Calculated properties

DFT (r2SCAN) predicts that η-Ti3N2 [R-3m, No. 166] has a vF,rms of 0.31 ×10⁶ m/s, a ħω_ln of 36 meV, a root-mean-square phonon energy ħω_2 weighted by electron–phonon coupling of 45 meV, a λ⟨(ħω)²⟩ of 670 meV², an energy below which phonons contribute 50% of the EPC constant λ of 34 meV and a highest phonon energy ħω_max of 76 meV.

DFT (r2SCAN) gives hexagonal Pt2Te [P6_3/mmc, No. 194] a vF,rms of 0.77 ×10⁶ m/s, a ħω_ln of 11 meV, a root-mean-square phonon energy ħω_2 weighted by electron–phonon coupling of 13 meV, a λ⟨(ħω)²⟩ of 79 meV², an energy below which phonons contribute 50% of the EPC constant λ of 11 meV and a highest phonon energy ħω_max of 24 meV.

DFT (r2SCAN) gives tetragonal Sn3PdSr [I4mm, No. 107] a vF,rms of 0.79 ×10⁶ m/s, a ħω_ln of 9.3 meV, a root-mean-square phonon energy ħω_2 weighted by electron–phonon coupling of 12 meV, a λ⟨(ħω)²⟩ of 61 meV², an energy below which phonons contribute 50% of the EPC constant λ of 9.5 meV and a highest phonon energy ħω_max of 24 meV.

PBEsol with spin–orbit coupling predicts that tetragonal Sn2AgZr [P4/nmm, No. 129] has a vF,rms of 0.49 ×10⁶ m/s, a ħω_ln of 14 meV, a root-mean-square phonon energy ħω_2 weighted by electron–phonon coupling of 16 meV, a λ⟨(ħω)²⟩ of 100 meV², an energy below which phonons contribute 50% of the EPC constant λ of 16 meV and a highest phonon energy ħω_max of 24 meV.

PBEsol with spin–orbit coupling predicts that Hf2ZrN2 [R-3m] has a vF,rms of 0.39 ×10⁶ m/s, a ħω_ln of 25 meV, a root-mean-square phonon energy ħω_2 weighted by electron–phonon coupling of 38 meV, a λ⟨(ħω)²⟩ of 490 meV², an energy below which phonons contribute 50% of the EPC constant λ of 20 meV and a highest phonon energy ħω_max of 65 meV.